PBE0@PBE run on cubic zinc sulphide, (1 1 0)-oriented surface, 17.0 Å thick layer finished: calculated band-gap energy = 4.3 eV [expt.: bulk ZnS (cubic, F-43m): band gap = 3.68 eV (298 K)]
TASK run on cadmium cyanamide (#166) finished: calculated band-gap energy = 3.6 eV
r²SCAN run on Sr2CoO4 (I4/mmm) finished: calculated band-gap energy = 0.0 eV
r2SCAN+rVV10 run on chromium sulfide chloride (#74) finished: calculated band-gap energy = 0.0 eV